Calculated properties

We ran r2SCAN meta-GGA on MnCo4Ga5 in P4/mmm and found that its mean atomic volume is 12.1 A^3/atom. When NbP in I41md (at 300 K) is calculated with r2SCAN meta-GGA, the 50% quantile of the κ_L-weighted phonon frequency distribution is 107 1/cm and the 90% quantile of the κ_L-weighted phonon frequency distribution is 201 1/cm. When an Al(B) center in α-B in R-3m (site 18h at 0.14 0.86 0.14, in the growth that favours it most) is calculated with r2SCAN with HSE06 band edges, the defect formation energy at the valence band maximum (q = +2) is 2.76 eV, the defect formation energy at the valence band maximum (q = +1) is 2.57 eV, the defect formation energy at the valence band maximum (q = 0) is 2.11 eV, the defect formation energy at the valence band maximum (q = -1) is 4.25 eV and the defect formation energy at the valence band maximum (q = -2) is 6.73 eV. When GdYMn2Cl2 in P3m1 is calculated with r2SCAN+rVV10, the mean atomic volume is 23.5 A^3/atom. When Co9Ga8Sb2 in P4/mmm is calculated with r2SCAN meta-GGA (remark: the magnetic order is undecided), the magnetic moment is 0.06 μ_B/atom. We ran r2SCAN+D3(BJ)-ATM on Cu2O4ScY in P-3m1 (remark: without LO-TO splitting) and found that its highest Γ-point phonon frequency is 744 1/cm. We ran DFT (PBEsol) on Cu2SbTe in Amm2 and found that its mean atomic volume is 20.3 A^3/atom. When C12H10Cl2HgN2O4 in P-1 is calculated with r2SCAN+rVV10, the elastic constant C11 is 24.5 GPa, the elastic constant C12 is 14.3 GPa, the elastic constant C13 is 12.0 GPa, the elastic constant C22 is 23.5 GPa, the elastic constant C23 is 19.4 GPa and the elastic constant C33 is 49.4 GPa. When Co3PtSc2 in P63/mmc is calculated with r2SCAN meta-GGA, the D(E_F) with spin-orbit interaction is 0.50 per eV per atom and the spin-orbit-corrected cohesive energy E_coh is 5.07 eV/atom. When C16H13FO2S in P-1 is calculated with r2SCAN+rVV10, the effective hole mass along a direction tilted 13° from the normal to the b–c plane is 2.1 mₑ, the hole mass along an axis tilted 24° from [11−1] is 6.4 mₑ and the hole mass along an axis tilted 11° from [011] is 13 mₑ. When Fe5GaZn2 in I4/mmm is calculated with r2SCAN meta-GGA, the unscreened plasma frequency is 4.83 eV, the root-mean-square Fermi velocity is 5.11 ×10⁵ m/s, the λ × ρ_0 is 13.4 ×10⁻¹⁶ Ω m², the ω_p,min is 4.82 eV, the maximum plasma frequency is 4.84 eV and the resistivity–mean free path product along the best axis is 13.3 ×10⁻¹⁶ Ω m². We ran r2SCAN with HSE06 band edges on Se on O's site in La4Si2O7Se3 in I41/amd (site 8e at 0 0.25 0.14, in the growth that favours it most) and found that its defect formation energy at the valence band maximum (q = 0) is 1.67 eV, its defect formation energy at the valence band maximum (q = -1) is 5.22 eV and its defect formation energy at the valence band maximum (q = -2) is 7.87 eV. When Co5Fe6WY in Imm2 is calculated with r2SCAN meta-GGA, the D(E_F) with spin-orbit interaction is 0.65 per eV per atom and the spin-orbit-corrected cohesive energy E_coh is 4.78 eV/atom. When LaPt2Si2 (101) in P4/nmm (top layer half a layer of La, then PtSi) is calculated with r2SCAN meta-GGA, the surface energy per unit area is 1.42 J/m2. We ran WC on BaO in P42/mnm and found that its minimum optical phonon frequency ω_min at the Γ point (imaginary modes negative) is 38.74 1/cm. We ran r2SCAN+U+rVV10 on K4MnRu4(CO3)8·8H2O in P-1 and found that its zz component of the Mn electric-field-gradient tensor in its principal axis system is -2.38 ×10²¹ V/m², its η of the EFG at Mn is 0.63, its magnitude of the Mn quadrupole coupling constant is 19.0 MHz and its highest Mn NQR frequency is 5.34 MHz. When electrons as charge carriers in AsMgPSi in I212121 is calculated with HSE06 + spin-orbit coupling, the Seebeck coefficient S at T = 300 K and doping concentration 1e+18 cm⁻³ is -355 μV/K, the Seebeck coefficient S at T = 300 K and doping concentration 1e+19 cm⁻³ is -171 μV/K and the Seebeck coefficient S at T = 300 K and doping concentration 1e+20 cm⁻³ is -64 μV/K. We ran DD-RSH-CAM on a H(i) center in GeSSe in P21/c and found that its (-1/+1) defect level above the top of the valence band is 2.26 eV and its (-1/+1) defect level below the bottom of the conduction band is 0.93 eV. We ran r2SCAN with HSE06 band edges on a N(O) center in O12Y4Zr3 in P-1 (site 2i at 0.17 0.43 0.57) and found that its ZPL energy for electron capture by the 0 charge state is 3.78 eV, its Franck–Condon shift for electron capture at charge 0 is 1.30 eV, its average phonon energy for electron capture in charge state 0 is 54 meV, its lower bound on the electron–phonon coupling strength (Huang–Rhys S) for electron capture at defect charge 0 is 24.1 and its emission peak energy for radiative electron capture in charge state 0 is 2.48 eV. When C14H14N2 in P-1 is calculated with r2SCAN+rVV10, the shortest H–N distance is 1.02 Å, the shortest C–H distance is 1.08 Å, the shortest C–N distance is 1.28 Å and the NN C–C separation is 1.39 Å. When GeRhSc in P-62m (+1.6% uniaxial strain along [11-20], other dimensions held) is calculated with DFT (PBEsol), the N(E) within ~0.2 eV of E_F is 0.429 states/eV per atom, the total energy per atom referenced to zero strain is 3.267 meV atom⁻¹ and the uniaxial stress (tension positive) is 4.008 GPa. When Cl6KPbPu in P42nm is calculated with r2SCAN+U, the saturation magnetisation μ_0M_s is 0.19 T. We ran r2SCAN meta-GGA on Y3ZnSi3 in Imm2 and found that its incompressibility is 91 GPa. When Ag2GeS3 in Cmc21 is calculated with vdW-DF2, the E_form is -0.28 eV/atom. Measurements on it find a formation enthalpy of -198 kJ/mol (298 K, EMF).